Calculated properties

Compound  Space group  Functional  States at the Fermi level [per eV per atom]
Sc3Sb2Te  Immm  r2SCAN+rVV10  0.37
Hf$_2$MnRu  #225  DFT-r2SCAN  0.54
GaHfNiRh  #216  DFT-r2SCAN  0.38
Al$_5$Sc$_2$Zr  #139  DFT-r2SCAN  0.37
GeIrLi  #129  DFT-r2SCAN  0.21
Hf2NiIr5  Pbam  DFT-r2SCAN  0.56
ordered Ba$_{0.5}$Sr$_{0.5}$RhSn  #99  DFT-r2SCAN  0.92
Hf3NiPd2Ga3  P-6  DFT-r2SCAN  0.20
F$_5$Hg$_2$Mo  #12  r2SCAN+U  0.18
ordered Ba$_{0.5}$Ca$_{0.5}$PtAs  #164  DFT-r2SCAN  0.62
EuNaP$_2$Pt$_2$  #194  DFT-r2SCAN  0.79
Al$_3$CuNi$_2$Sc$_3$  #189  DFT-r2SCAN  0.58
WMo14Cr  P4/mmm  DFT-r2SCAN  0.50
AgCs$_2$F$_4$  #139  DFT-r2SCAN  0.12
hexagonal close-packed europium  -  DFT-r2SCAN  1.60
B$_2$Rh$_5$TiY$_2$  #127  DFT-r2SCAN  0.26
Nb6PdAu  Cmmm  DFT-r2SCAN  0.89
CuIn₂AsSe₂  I4̄m2  r2SCAN+rVV10  0.004
AgGa$_3$La$_4$  #123  DFT-r2SCAN  0.69
Ag$_3$Se$_3$Sr  #148  r2SCAN+rVV10  0.65
CCrMn$_2$  #11  DFT-r2SCAN  0.30
Fe2Pd5Zn  Pbam  DFT-r2SCAN  0.39
Ba$_2$Cu$_2$Zn$_3$  #12  DFT-r2SCAN  0.58
Zr5Cr  C2/m  DFT-r2SCAN  1.31
C$_3$NSe$_4$Y$_8$  #166  DFT-r2SCAN  0.15
InLa$_3$Sb  #69  r2SCAN+rVV10  0.54
InNi$_5$Se$_8$  #216  DFT-r2SCAN  0.37
Cr$_5$NiS$_8$  #2  DFT-r2SCAN  0.21
CrNi3  I4/mmm  DFT-r2SCAN  1.00
La2Pd5Au12  R-3m  DFT-r2SCAN  0.34
MgSnTi$_2$  #123  DFT-r2SCAN  0.61
Ag$_5$BaCd  #119  DFT-r2SCAN  0.49